Calculated properties

SrLa₂WO₇ (P2₁/c), electron transport; r2SCAN with spin–orbit coupling (remark: The electrons are so heavy that they may hop rather than move in bands, which the calculation assumes); thermopower S with 1e+18 carriers/cm³ at 600 K -789 uV/K; thermopower S with 1e+19 carriers/cm³ at 600 K -590 uV/K; thermopower S with 1e+20 carriers/cm³ at 600 K -392 uV/K; thermopower S with 1e+21 carriers/cm³ at 600 K -197 uV/K